compound  symmetry  method  result
sodium tin trichloride  Cmc2_1  rVV10  unit cell volume (Z = 4) 555.6 Å³
Pb1 Se6 Sn5  C2/m  r2SCAN  unit cell volume (Z = 2) 661.7 Å³
Ga3P2As  Cm  LDA  unit cell volume 491.9 Å³; number of formula units Z 4
Pd4Ni  I4/mmm  HSE06  unit cell volume 144.2 Å³; number of formula units Z 2